DFT results

Crystal  Symmetry  Method  Result
C₂₀H₁₂FeN₈Pt  P-1, no. 2  r2SCAN+rVV10  EFG Vzz (Fe) -2.31 ×10²¹ V/m²; asymmetry parameter of the electric field gradient at Fe 0.23
CuSb₃(PO₄)₆  R3, no. 146  DFT-r2SCAN  EFG Vzz (Cu) -0.156 ×10²¹ V/m²; asymmetry parameter of the electric field gradient at Cu 0.00; size of the Cu NMR quadrupolar coupling CQ 0.828 MHz; highest nuclear quadrupole resonance frequency of copper 0.414 MHz
calcium silver gallium silicide (Ca₃AgGa₃Si₂)  P-62m, no. 189  DFT-r2SCAN  EFG Vzz (Ga) -4.49 ×10²¹ V/m²; asymmetry parameter of the electric field gradient at Ga 0.13; size of the Ga NMR quadrupolar coupling CQ 18.6 MHz; highest nuclear quadrupole resonance frequency of gallium 9.31 MHz; EFG Vzz (Si) -5.44 ×10²¹ V/m²; asymmetry parameter of the electric field gradient at Si 0.00
AgAlBrCl₃  P1, no. 1  r2SCAN+rVV10  EFG Vzz (Br) 22.7 ×10²¹ V/m²; asymmetry parameter of the electric field gradient at Br 0.98; size of the Br NMR quadrupolar coupling CQ 170 MHz; highest nuclear quadrupole resonance frequency of bromine 97.4 MHz